Calculations on cubic AlN, doped with 10^15 cm⁻³ Mg, grown at 1100 °C with anion share 0.8 and 10^−1 bar of hydrogen, annealed at 1100 °C with our DFT code (r²SCAN) (remark: hydrogen from H2 or its compound with the anion, whichever gives it the lower chemical potential; an upper limit) yield a base-10 logarithm of the compensating charge per cubic centimeter of 12.
With VASP (PBEsol with hybrid band edges), we obtain for WS2 (dopant: Nb, doping density: 10^20.34/cm³, growth: 650 °C at anion share 0.85) (remark: an upper limit) a base-10 logarithm of the compensating charge per cubic centimeter of 12.